DFT results

Q: What does PET-OMat-S+D3(BJ) (machine-learned potential) give for monoclinic ZnN3 (space group P21/c, no. 14)?
A: The volume of the unit cell (Z = 4) is 214.0 Å³ and the volume per atom is 13.37 Å³.

Q: What does HSE06 give for CdBe3S2Te2 (space group Pm)?
A: The volume of the unit cell (8 atoms) is 167.3 Å³.

Q: What does r2SCAN+rVV10 give for monoclinic cadmium hypophosphite (Cd(H2PO2)2) (space group C2/c, no. 15)?
A: The volume of the unit cell (44 atoms) is 514.8 Å³ and the volume per atom is 11.70 Å³.

Task: estimate the rVV10 result for orthorhombic C2H6Cl5TaSe (space group Cmc21, no. 36).
Answer: volume of the unit cell 1019 Å³ and number of formula units Z 4

Q: What does r2SCAN give for orthorhombic Mg2Hg2STe3 (space group Pmm2, no. 25)?
A: The volume of the unit cell (8 atoms) is 254.6 Å³.

Task: estimate the r2SCAN result for tetragonal Fe4AlSi3 (space group P4/mmm, no. 123).
Answer: volume of the unit cell (Z = 1) 83.36 Å³

Task: estimate the PBEsol result for 24R-SiC (space group R3m).
Answer: volume of the unit cell (hexagonal axes, Z = 24) 495.9 Å³ and volume per atom 10.33 Å³

Task: estimate the r2SCAN result for Na2NiIO6 (space group C2/m).
Answer: volume of the unit cell (20 atoms) 218.6 Å³

Q: What does r2SCAN give for monoclinic La3Cu2Sn4 (space group C2/m, no. 12)?
A: The volume of the unit cell is 467.6 Å³ and the number of formula units Z is 2.

Q: What does r2SCAN give for rhombohedral ScTiCoNiAs2 (space group R3m, no. 160)?
A: The volume of the unit cell (hexagonal axes, 18 atoms) is 274.5 Å³ and the volume per atom is 15.25 Å³.

Task: estimate the r2SCAN result for hexagonal Cs3AgO (space group P63/mmc, no. 194).
Answer: volume of the unit cell (Z = 2) 406.0 Å³ and volume per atom 40.60 Å³

Q: What does PBEsol give for HoRh (space group Pm-3m)?
A: The volume of the unit cell (2 atoms) is 37.80 Å³ and the volume per atom is 18.90 Å³.

Task: estimate the r2SCAN result for MgTiCuPt (space group F-43m).
Answer: volume of the unit cell 240.1 Å³ and number of atoms in the cell 16

Task: estimate the r2SCAN result for orthorhombic ReAl6 (space group Cmcm, no. 63).
Answer: volume of the unit cell (Z = 4) 447.4 Å³

Q: What does HISS+SOC give for monoclinic MgHgZn2Se2S2 (space group Cm, no. 8)?
A: The volume of the unit cell (16 atoms) is 371.7 Å³ and the volume per atom is 23.23 Å³.

Q: What does r2SCAN give for Fe2PdCo6 (space group C2/m)?
A: The volume of the unit cell (18 atoms) is 208.7 Å³ and the volume per atom is 11.59 Å³.

Task: estimate the PBEsol result for IrGa3 (space group P42/mnm).
Answer: volume of the unit cell 278.2 Å³, number of atoms in the cell 16 and volume per atom 17.39 Å³

Q: What does PET-MAD-S 1.6+D3(BJ) (machine-learned potential) give for cubic BaSrGe (space group F-43m, no. 216)?
A: The volume of the unit cell is 469.8 Å³ and the number of formula units Z is 4.

Task: estimate the BLYP result for hexagonal YPd2Al3 (space group P6/mmm, no. 191).
Answer: volume of the unit cell 112.0 Å³ and number of atoms in the cell 6

Task: estimate the PET-OMat-S (machine-learned potential) result for orthorhombic YNi3Si2 (space group Cmmm, no. 65).
Answer: volume of the unit cell 166.0 Å³ and number of atoms in the cell 12

Task: estimate the PBEsol result for K2HgTiSe4 (space group I-42m).
Answer: volume of the unit cell 424.8 Å³ and number of formula units Z 2

Q: What does r2SCAN+D4 give for triclinic (SBr2Cl)(SO3Cl) (space group P-1, no. 2)?
A: The volume of the unit cell is 431.6 Å³, the number of atoms in the cell is 18 and the volume per atom is 23.98 Å³.

Q: What does r2SCAN give for monoclinic W2MoAl4Ge2 (space group C2, no. 5)?
A: The volume of the unit cell (18 atoms) is 270.2 Å³.

Task: estimate the r2SCAN result for CsNa2TaSe3O (space group Cm).
Answer: volume of the unit cell 463.6 Å³, number of formula units Z 2 and volume per atom 28.98 Å³

Task: estimate the r2SCAN result for NaBr3 (space group P-1).
Answer: volume of the unit cell (8 atoms) 267.3 Å³

Q: What does r2SCAN give for tetragonal Sm2PbO (space group P4/nmm, no. 129)?
A: The volume of the unit cell is 192.6 Å³ and the number of formula units Z is 2.

Q: What does PBEsol give for Be4SO7 (space group F-43m)?
A: The volume of the unit cell is 378.0 Å³, the number of atoms in the cell is 48 and the volume per atom is 7.876 Å³.

Task: estimate the r2SCAN result for tetragonal HfTi2O6 (space group P42/mnm, no. 136).
Answer: volume of the unit cell 199.6 Å³ and number of atoms in the cell 18

Task: estimate the PBEsol result for CuGa2PSe2 (space group I-4m2).
Answer: volume of the unit cell 252.5 Å³, number of formula units Z 2 and volume per atom 21.04 Å³

Q: What does LDA give for HfSeTe (space group P-6m2)?
A: The volume of the unit cell is 153.5 Å³, the number of formula units Z is 2 and the volume per atom is 25.59 Å³.

Q: What does r2SCAN give for Ag3AlS4 (space group Fmm2)?
A: The volume of the unit cell is 702.8 Å³ and the number of atoms in the cell is 32.

Q: What does HSE06+D3(BJ) give for monoclinic BiSb3Te6 (space group Pm, no. 6)?
A: The volume of the unit cell is 308.8 Å³, the number of atoms in the cell is 10 and the volume per atom is 30.88 Å³.